| Crystal | Symmetry | Method | Exfoliation energy without relaxing the layer [meV/Å²] | Layer spacing in the crystal [Å] | Shortest contact between layers [Å] |
|---|---|---|---|---|---|
| BiAlCl6 | P21/c | r²SCAN+rVV10 | 11.8 | 4.32 | 3.21 |